DFT results

Compound & Symmetry & Theory & Result \\
\hline
TaSe2 & P63/mmc & DFT (LDA) & unit cell volume 122.1 Å³; number of formula units Z 2; volume per atom 20.36 Å³ \\
Ge4 Ni3 Pt1 Ru3 & P3m1 & MACE-MPA-0 (machine-learned potential) & cell volume V 156.4 Å³; number of formula units Z 1 \\
Al2 As5 Ga3 & Imm2 & GFN1-xTB (tight binding) & volume of the unit cell 461.2 Å³; number of atoms in the cell 20; volume per atom 23.06 Å³ \\
TaRuIrCo & Pmmm & DFT-PBEsol & unit cell volume (Z = 1) 54.33 Å³ \\